[MPB, on r2SCAN with the gap of HSE06] chalcopyrite Ga0.5Al0.5As: least pitch of two waveguides at 1310 nm = 1001 nm